We ran GGA-PBEsol on SnGeSi (space group P-3m1) and found that its cell volume V (Z = 2) is 152.7 Å³.
When VBO4 (space group I-4) is calculated with r²SCAN+rVV10, the cell volume V (12 atoms) is 159.0 Å³.
When Ba4Bi3ScO12 (space group Im-3m) is calculated with r²SCAN, the cell volume V is 629.6 Å³ and the number of atoms in the cell is 40.
We ran r²SCAN+rVV10 on Ti4CO2 (space group P-3m1) and found that its cell volume V is 77.91 Å³, its number of formula units Z is 1 and its volume per atom is 11.13 Å³.
When TmPtScO5 (space group P3m1) is calculated with r²SCAN, the cell volume V (Z = 4) is 380.5 Å³.
We ran r²SCAN on Zr4CuRh (space group P4/mmm) and found that its cell volume V is 116.3 Å³, its number of atoms in the cell is 6 and its volume per atom is 19.39 Å³.
We ran PET-OMat-S (machine-learned potential) on Pb4GeSeTe4 (space group R3m) and found that its cell volume V (hexagonal axes, 30 atoms) is 995.4 Å³ and its volume per atom is 33.18 Å³.
When La3Rh6Ir3SiB5 (space group P-62m) is calculated with r²SCAN, the cell volume V is 257.8 Å³ and the number of formula units Z is 1.
When α-quartz germanium dioxide (space group P3121) is calculated with r²SCAN+rVV10, the cell volume V (9 atoms) is 118.7 Å³ and the volume per atom is 13.19 Å³.
We ran Stillinger-Weber (force field) on ordered CdS0.8Te0.2 (space group R3m) and found that its cell volume V (hexagonal axes, 30 atoms) is 793.8 Å³.
When monoclinic molybdenum dioxide (space group P21/c) is calculated with r²SCAN+U, the cell volume V (Z = 4) is 138.7 Å³.
We ran r²SCAN on Hg3Zn5S6Se2 (space group P3m1) and found that its cell volume V is 362.2 Å³ and its number of formula units Z is 1.
When Ga4BP4Sb (space group R3m) is calculated with r²SCAN, the cell volume V (hexagonal axes) is 602.7 Å³, the number of atoms in the cell is 30 and the volume per atom is 20.09 Å³.
We ran r²SCAN on YIn4P5 (space group I-4m2) and found that its cell volume V is 537.2 Å³ and its number of formula units Z is 2.
When SnSiO4 (space group F-43m) is calculated with revPBE, the cell volume V is 567.9 Å³ and the number of formula units Z is 4.
When SrCo3O4 (space group Cmmm) is calculated with GGA-PBEsol, the cell volume V is 202.2 Å³ and the number of formula units Z is 2.
We ran GGA-PBEsol on Ba2NiPt2 (space group P-3m1) and found that its cell volume V is 153.8 Å³ and its number of atoms in the cell is 5.
We ran r²SCAN+SOC on LaPtIn (space group P-62m) and found that its cell volume V (9 atoms) is 215.3 Å³ and its volume per atom is 23.92 Å³.
We ran r²SCAN+rVV10 on GaTeCl (space group P3m1) and found that its cell volume V is 91.92 Å³, its number of formula units Z is 1 and its volume per atom is 30.64 Å³.
When Sr3Zn4Si2 (space group C2/m) is calculated with r²SCAN, the cell volume V (18 atoms) is 436.5 Å³.
We ran PET-OMat-S (machine-learned potential) on Hg3Zn4Se7 (space group R3) and found that its cell volume V (hexagonal axes, Z = 3) is 1111 Å³.
When Zn2CdS2Se (space group Cmc21) is calculated with AM05, the cell volume V is 530.2 Å³ and the number of formula units Z is 4.
We ran Stillinger-Weber (force field) on ordered ZnS0.25Se0.5Te0.25 (space group Pmm2) and found that its cell volume V (8 atoms) is 188.8 Å³.
We ran GGA-PBEsol on ThPt3Be2 (space group P6/mmm) and found that its cell volume V (6 atoms) is 90.90 Å³ and its volume per atom is 15.15 Å³.
We ran r²SCAN+rVV10 on NbSe (niobium monoselenide) (space group P21/m) and found that its cell volume V (Z = 16) is 644.5 Å³.
We ran PET-MAD-S 1.6 (machine-learned potential) on ZrV2N3 (space group P-3m1) and found that its cell volume V is 59.47 Å³, its number of atoms in the cell is 6 and its volume per atom is 9.912 Å³.
When GdAlBr (space group P-3m1) is calculated with r²SCAN+rVV10, the cell volume V is 164.5 Å³ and the number of formula units Z is 2.
We ran r²SCAN on CrW3N6 (space group C2/m) and found that its cell volume V (40 atoms) is 392.0 Å³ and its volume per atom is 9.800 Å³.
When DyNi2Ge2 (space group I4/mmm) is calculated with r²SCAN, the cell volume V (Z = 2) is 158.1 Å³.
We ran r²SCAN on η-Hf3N2 (space group R-3m) and found that its cell volume V (hexagonal axes, 15 atoms) is 207.9 Å³ and its volume per atom is 13.86 Å³.
When Ta5W3 (space group Im-3m) is calculated with PET-OMat-S (machine-learned potential), the cell volume V is 277.6 Å³ and the number of formula units Z is 2.
When Rb2KPdF6 (space group I4/m) is calculated with GGA-PBEsol, the cell volume V (20 atoms) is 355.8 Å³.